Crystal, Symmetry, System, Functional, Result
AlMgGd3S7, No. 173, at T = 300 K, r²SCAN, κ_L along a 1.5 W m⁻¹ K⁻¹; b-axis lattice thermal conductivity 1.5 W m⁻¹ K⁻¹; κ_ph ∥ c 2.7 W m⁻¹ K⁻¹
Sn4Zn3CaO12, No. 204, -, r²SCAN, B/G ratio 2.27; longitudinal wave speed c_L 6.89 km s⁻¹; shear sound velocity 3.63 km s⁻¹; mean sound velocity v_m 4.06 km s⁻¹; Debye temperature T_D 535 K; minimum lattice thermal conductivity κ_min 1.5 W m⁻¹ K⁻¹
ZnHg3CdSe5, No. 44, -, SOGGA11, minimum optical phonon frequency ω_min at the Γ point (imaginary modes negative) 24.90 cm^-1
ZnCu2SiTeS3, No. 8, -, r2SCAN+rVV10, mass density 4.71 g/cc; energy relative to competing phases 48 meV per atom; cohesive energy (E_coh) 3.83 eV per atom
Ac3CeN4, No. 31, -, r²SCAN, magnitude of the Ce spin magnetic moment with spin-orbit coupling 0.70 μ_B
beta-NaLiSO4, P31c, -, r²SCAN, "number of 3p electrons per sulfur atom in filled states 1.2; sulfur 3p band centre (filled states only, valence band top at zero) -5.82 eV; number of 2p electrons per oxygen atom in filled states 5.0; oxygen 2p band centre (filled states only, valence band top at zero) -2.52 eV"
Cs3AtO4, No. 44, -, r²SCAN, r2SCAN band gap without spin-orbit coupling 2.40 eV
Y3LuO6, No. 5, at T = 600 K, r²SCAN, lattice contribution to the thermal conductivity 4.9 W m⁻¹ K⁻¹; isotopically pure κ_ph 4.9 W m⁻¹ K⁻¹; lattice thermal conductivity κ_L for 100 nm grains 3.2 W m⁻¹ K⁻¹; phonon thermal diffusivity 1.8 mm²/s; constant-volume volumetric heat capacity ρc_v 2.67 MJ/(m³ K); specific-heat-weighted anharmonic phonon linewidth in percent of frequency 3.1